r2SCAN+rVV10 predicts that Li2TlInI4 (P2/m) has a hole effective mass (harmonic mean over directions) of 0.474 m_0. r2SCAN gives Ti3BiTe (P21/m) a C44 of 34.8 GPa, a C55 of 26.1 GPa, a C66 of 54.2 GPa, a C15 of 23.2 GPa, a C25 of 11.9 GPa and a C35 of 19.4 GPa.